DFT results

a hydrogen-like model (on r2SCAN's band mass) predicts that a H interstitial defect in In3AlO6 (R-3, no. 148) (remark: a hydrogen-like estimate) has a defect donor level below the conduction band edge of 0.03 eV and a trap depth of the deepest defect level, relative to the nearest band edge of 0.03 eV.

MS2 gives SrCu2SiTe4 (I222) (remark: doubtful: it includes the strain energy of another functional's geometry) a ΔH_f of -0.40 eV per atom.

r²SCAN gives CeAu3Al7 (R-3c) a density of states at the Fermi energy of 0.27 per eV per atom.

r²SCAN gives magnesium tetraboride (MgB4) (Pnma, no. 62) a shear modulus of 120 GPa, an E of 289 GPa, a ν of 0.21, a crystal density of 2.53 g cm⁻³, an incompressibility K of 162 GPa and a universal anisotropy index A^U of 1.9. Measurements on MgB4 (Pnma) find a density of 2.495 g/cm³ (pycnometry).